Calculated properties

r²SCAN+rVV10 gives InGaSb2(100) [zincblende (110)] deposited on YBO3(100) a W_sep of 0.84 J/m^2, a shortest film–substrate distance of 2.24 Å and an interface dipole of 1.46 eV. r²SCAN+rVV10 predicts that MoSe2(0001) deposited on Bi2OS2(001) has a W_sep of 0.366 J/m^2, a shortest film–substrate distance of 3.68 Å and an interface dipole of 0.0252 eV. r²SCAN+rVV10 gives Sr(0001) deposited on TiSb2(112) a W_sep of 1.89 J/m^2, a shortest film–substrate distance of 3.17 Å and a contact potential difference V_CPD of -1.62 eV. r²SCAN+rVV10 gives SrS(100) deposited on AgGaS2(101) a W_sep of 0.576 J/m^2, a shortest film–substrate distance of 2.49 Å and an interface dipole of -1.57 eV. r²SCAN+rVV10 gives YTaO4(001) deposited on trigonal La2O3(01-11), coincidence cell 3 a W_sep of 1.80 J/m^2, a shortest film–substrate distance of 2.02 Å and an interface dipole of 1.96 eV. r²SCAN+rVV10 predicts that Pd3Sn(100) deposited on cubic TaN(100), coincidence cell 2 has a W_sep of 2.61 J/m^2, a shortest film–substrate distance of 2.30 Å and a contact potential difference V_CPD of 1.87 eV. r²SCAN+rVV10 gives Zr(10-11) deposited on SrMg(110) a W_sep of 1.88 J/m^2, a shortest film–substrate distance of 3.04 Å and a contact potential difference V_CPD of 0.76 eV. r²SCAN+rVV10 predicts that Mo(110) deposited on Gd3GaO6(110) (remark: this method failed a lab check: work of separation) has a W_sep of 1.43 J/m^2. r²SCAN+rVV10 gives NbAu2(10-11) deposited on NiAl(110) a W_sep of 3.15 J/m^2, a shortest film–substrate distance of 2.49 Å and a contact potential difference V_CPD of -0.143 eV. r²SCAN+rVV10 gives Pm-3m SrTiO3(100) on P42/m PdS(001), fit 3 a W_sep of 1.00 J/m^2, a shortest film–substrate distance of 2.07 Å and an interface dipole of -1.41 eV. r²SCAN+rVV10 gives R-3c Ga2O3(01-12) on P3121 AlPO4(10-10), fit 2 a W_sep of 1.17 J/m^2, a shortest film–substrate distance of 1.77 Å and an interface dipole of -1.38 eV. r²SCAN+rVV10 predicts that P63mc ZnO(10-10) on P42/nmc ZrO2(001) has a W_sep of 1.34 J/m^2, a shortest film–substrate distance of 1.95 Å and an interface dipole of -0.664 eV. r²SCAN+rVV10 predicts that LaScO3(100) deposited on KZnF3(110) has a W_sep of 2.15 J/m^2, a shortest film–substrate distance of 1.94 Å and an interface dipole of -0.557 eV. r²SCAN+rVV10 predicts that ZnP2(001) deposited on Sb2Te3(0001) has a W_sep of 0.362 J/m^2, a shortest film–substrate distance of 2.79 Å and an interface dipole of 0.200 eV. r²SCAN+rVV10 predicts that Gd2BiO2(103) deposited on SrS2(112) (remark: this method failed a lab check: work of separation) has a W_sep of 1.09 J/m^2. r²SCAN+rVV10 predicts that Zn2SnO4(001) [spinel (100)] deposited on Bi2O2Se(101) has a W_sep of 0.89 J/m^2, a shortest film–substrate distance of 1.89 Å and an interface dipole of 0.35 eV.